DFT results

Sr2SBr2 (Ibam)
functional: MACE-MPA-0 (machine-learned potential)
conventional cell volume (Z = 4): 736.4 Å³

indium aluminum oxide InAlO3 (Pm-3m)
functional: SevenNet-l3i5 (machine-learned potential)
conventional cell volume (Z = 1): 51.33 Å³

Ba2Y2Sc2HfRu2As2O8 (I4/mmm)
functional: DFT-LDA
conventional cell volume (38 atoms): 544.2 Å³

GeSi5N8 (Pm)
functional: PET-OMat-S (machine-learned potential)
conventional cell volume: 153.2 Å³
number of atoms in the cell: 14